We ran DFT-PBEsol on LuCuO$_{2}$ (lutetium copper oxide) (space group No. 194) and found that its Cp (300 K) is 81.52 J/(mol K), its entropy at 298.15 K is 107.36 J/(mol K), its static refractive index n(0) averaged over directions is 2.281 and its birefringence (n$_{e}$ − n$_{o}$) is -0.153.

We ran DFT-PBEsol on InScO$_{3}$ (indium scandium oxide) (space group No. 161) and found that its Cp (300 K) is 99.55 J/(mol K), its entropy at 298.15 K is 96.65 J/(mol K), its static refractive index n(0) averaged over directions is 2.191 and its birefringence (n$_{e}$ − n$_{o}$) is -0.069.